We ran HSE06 on GaSI (Pca21) and found that its computed least direct gap is 3.22 eV, its computed band gap with spin-orbit coupling is 2.91 eV and its computed least direct gap with spin-orbit coupling is 2.91 eV. When Li on Cd's site in Mg2CdSe3 (Cc) (in the growth that favours it most) is calculated with r²SCAN+rVV10 with HSE06 band edges (remark: further charges may be stable), the formation energy with Fermi level at valence band top (charge +1) is 1.17 eV, the formation energy with Fermi level at valence band top (charge 0) is 1.05 eV and the formation energy with Fermi level at valence band top (charge -1) is 1.85 eV. When Zn3In2Ga4 (Fmmm) is calculated with r²SCAN, the plasma frequency is 8.11 eV, the rms Fermi velocity is 12.2 ×10⁵ m/s, the resistivity times mean free path is 9.63 ×10⁻¹⁶ Ω m², the lowest plasma frequency is 7.87 eV, the highest plasma frequency is 8.42 eV and the resistivity times mean free path along best axis is 8.83 ×10⁻¹⁶ Ω m². When ZnSc2Se4 (Fd-3m) is calculated with r²SCAN, the energy above hull is 14 meV/atom, the cohesive energy is 4.44 eV/atom and the density is 4.70 g/cm³. We ran r²SCAN on ZrV2B2 (I4/mmm) and found that its reflectance (450 nm) is 53 %, its reflectance (550 nm) is 54 %, its reflectance (633 nm) is 50 % and its reflectance (650 nm) is 50 %. When Pb7S5Se2 (C2/m) is calculated with PBEsol, the volume is 26 Å³/atom. When holes in sodium trithiophosphate (Cmc21) is calculated with r²SCAN with spin–orbit coupling (remark: The holes are so heavy that they may hop rather than move in bands, which the calculation assumes), the Seebeck coefficient at 900 K (doping 1e+18 per cm³) is 822 μV/K, the Seebeck coefficient at 900 K (doping 1e+19 per cm³) is 624 μV/K, the Seebeck coefficient at 900 K (doping 1e+20 per cm³) is 426 μV/K and the Seebeck coefficient at 900 K (doping 1e+21 per cm³) is 227 μV/K. When the Al_Sc defect in cubic scandia is calculated with HSE06, the net spin moment (charge +1) is 1 μB, the net spin moment (charge 0) is 0 μB and the net spin moment (charge -1) is 1 μB.